Q: What does r2SCAN give for HfZrTiPd4P4 (space group Pm)?
A: The 5d-projected electron count per Hf site in the occupied bands is 3.0, the DOS-weighted average of E − EF over occupied Hf 5d states is -3.41 eV, the 4d-projected electron count per Zr site in the occupied bands is 3.1, the DOS-weighted average of E − EF over occupied Zr 4d states is -3.22 eV, the 3d-projected electron count per Ti site in the occupied bands is 2.9 and the DOS-weighted average of E − EF over occupied Ti 3d states is -2.37 eV.

Q: What does r2SCAN give for a (100) slab of NaPrTiO4 (sodium praseodymium titanium oxide) (space group P4/nmm) (terminated by NaPrTiO4 over NaPrTiO4) (remark: 4f levels left out)?
A: The direction-averaged surface stress (tensile positive) is 0.7 N/m.

Task: estimate the PET-OMat-S+D3(BJ) (machine-learned potential) result for a sheet of ScSiTe3 (space group P-31m) (1L nanosheet).
Answer: cleaving energy 0.4 J/m2

Q: What does r2SCAN give for Y2MnCuC (yttrium manganese copper carbide) (space group P4/mmm)?
A: The worst-axis ρ0λ is 25.2 ×10⁻¹⁶ Ω m².

Q: What does r2SCAN+rVV10 give for Y6As2TeSe3 (space group C2/m)?
A: The G is 47.7 GPa, the modulus of elasticity is 119 GPa, the Poisson's ratio σ is 0.25, the D_calc is 5.84 g/cm^3, the K is 79.3 GPa and the Ranganathan–Ostoja-Starzewski anisotropy index is 1.2.

Q: What does r2SCAN give for Na2CN2 (space group C2/m) (at T = 300 K)?
A: The 3rd-order/2nd-order force ratio in percent for thermal displacements with classical statistics is 18.

Q: What does r2SCAN give for TiGe3N5 (space group P2_1/m) (remark: the magnetic order is undecided)?
A: The maximum local magnetic moment is 0.26 Bohr magnetons, the net magnetization is 0.01 T, the magnitude of the spin polarization at the Fermi level is 5 % and the magnetic energy difference ΔE = E_other − EFM (lowest-energy other order) is 0.0 meV per magnetic atom.

Task: estimate the r2SCAN+U result for AgCoF3 (silver cobalt fluoride) (space group P-1).
Answer: E above hull 40 meV atom⁻¹ and D_calc 5.35 g/cm^3

Task: estimate the r2SCAN with HSE06 band edges result for the niobium vacancy (V(Nb)) in Li4TaNb3O12 (lithium tantalum niobium oxide) (space group R3) (Wyckoff site 3a, x = 0, y = 0, z = 0.86) (remark: further charges may be stable).
Answer: unpaired-spin count for q = +3 2, unpaired-spin count for q = +2 1, unpaired-spin count for q = 0 1 and unpaired-spin count for q = -5 0.00

Q: What does HSE06 give for the vacancy-hydrogen pair (V(Hf)–H(i)) in zircon-type HfSiO4?
A: The (−1/−3) defect level above the top of the valence band is 1.89 eV and the (−1/−3) defect level below the bottom of the conduction band is 5.35 eV.

Q: What does r2SCAN give for the beryllium-fluorine pair (Be(Ga)–F(i)) in GaN (gallium nitride) (remark: Be_Ga–F_i(+1) can rearrange into a lower defect; Be_Ga–F_i can rearrange into a lower defect)?
A: The (+1/0) defect level above the top of the valence band is -0.34 eV.

Task: estimate the vdW-DF3-opt2 result for 1T-HfSe2 (space group P-3m1).
Answer: cell volume per atom 25 A^3/atom